First-principles data

[MACE-MPA-0 (machine-learned potential)] Ge4 Zr3 (space group Cmcm, no. 63): unit cell volume (28 atoms) = 525.3 Å³, volume per atom = 18.76 Å³